Computed values

Compound	Symmetry	Theory	Unit cell volume [Å³]	Number of formula units Z
ZrCrNbN₃	No. 44	DFT-PBEsol	124.1	2